With r²SCAN, we obtain for Ba3Ca2Ge3 [Cmcm] a net magnetic moment of 0.00 μB per formula unit. Calculations on TlCu2O2 [Imma] with r²SCAN yield a magnetic moment of 0.00 μB/formula unit. Calculations on Mn2CoAgSb2 [R3m] with vdW-DF-C09 (remark: another spin order may be lower) yield a total magnetic moment of 8.05 μB per formula unit. With r²SCAN, we obtain for MgAl2O4 [R32] a magnetic moment of 0.00 μB/formula unit. With TPSS, we obtain for MgMnS2 [P-4m2] a net moment of 0.00 μB per formula unit. Calculations on VMnFeIn [F-43m] with DFT-LDA (remark: another spin order may be lower) yield a magnetic moment per formula unit of 0.82 μB. With r²SCAN, we obtain for Mo9Si [P63/mmc] a net magnetic moment of 0.00 μB/formula unit. Calculations on Fe11Si5 [Pm-3m] with r²SCAN (remark: the magnetic order is undecided) yield a magnetic moment of 15.88 μB/formula unit. With r²SCAN, we obtain for HoScS3 [Pnma] (remark: 4f moments left out) a net moment per formula unit of 0.00 μB. With AM05, we obtain for VMoTaO6 [P42nm] (remark: not the ground state) a magnetic moment of 4.00 μB/formula unit. With GGA-PBEsol, we obtain for MnPd2Al [P4/mmm] (remark: not the ground state) a net moment of 4.15 μB per formula unit. With r2SCAN+U, we obtain for SmMoO3 [R3c] (remark: 4f moments left out) a total magnetic moment of 0.00 μB/formula unit.